r2SCAN gives Ba2V2OSe2F2 in I4/mmm, tetragonal an AFM ordering temperature (TN) of 333 K, a molecular-field ordering temperature of 1010 K, a Curie-Weiss temperature θCW of -1470 K, a width of the magnon spectrum of 202 meV and a fastest spin-wave speed of 50 km s⁻¹. r2SCAN+D3(BJ) gives an atomically thin sheet of SiSSe in P21/c, monoclinic (2 layers) an energy of cleavage of 0.24 J/m^2.